DFT results

Calculations on Nb₂RuPtSn₂ [No. 122] with r²SCAN yield an isochoric heat capacity (50 K) of 37.8 J/(mol K), an isochoric heat capacity (100 K) of 93.6 J/(mol K), an isochoric heat capacity (200 K) of 131.4 J/(mol K), an isochoric heat capacity (298 K) of 141.0 J/(mol K), an isochoric heat capacity (600 K) of 147.6 J/(mol K) and an isochoric heat capacity (1000 K) of 148.8 J/(mol K).

Calculations on Cs2NbF6 [P-3m1] with r²SCAN yield an isochoric heat capacity (50 K) of 83.7 J/(mol K), an isochoric heat capacity (100 K) of 135.0 J/(mol K), an isochoric heat capacity (200 K) of 181.8 J/(mol K), an isochoric heat capacity (298 K) of 200.7 J/(mol K), an isochoric heat capacity (600 K) of 217.8 J/(mol K) and an isochoric heat capacity (1000 K) of 222.3 J/(mol K).

With r2SCAN+U, we obtain for MnO2 [P42/m] an isochoric heat capacity (50 K) of 3.0 J/(mol K), an isochoric heat capacity (100 K) of 12.3 J/(mol K), an isochoric heat capacity (200 K) of 35.4 J/(mol K), an isochoric heat capacity (298 K) of 50.7 J/(mol K), an isochoric heat capacity (600 K) of 67.2 J/(mol K) and an isochoric heat capacity (1000 K) of 72.0 J/(mol K). In experiments on MnO2 (β, P42/mnm), the heat capacity is 54 J/(mol K) (298 K).

Calculations on ScAsO3 [R3m] with r²SCAN yield an isochoric heat capacity (50 K) of 15.5 J/(mol K), an isochoric heat capacity (100 K) of 39.5 J/(mol K), an isochoric heat capacity (200 K) of 75.5 J/(mol K), an isochoric heat capacity (298 K) of 95.0 J/(mol K), an isochoric heat capacity (600 K) of 115.5 J/(mol K) and an isochoric heat capacity (1000 K) of 121.0 J/(mol K).